First-principles data

With MACE-MPA-0 (machine-learned potential), we obtain for TaNb4N5 in C2/m a unit-cell volume of 222.9 Å³, a number of atoms in the cell of 20 and a volume per atom of 11.14 Å³.

Calculations on ScAl2N3 in Imm2 with LDA yield a unit-cell volume (Z = 2) of 136.4 Å³ and a volume per atom of 11.36 Å³.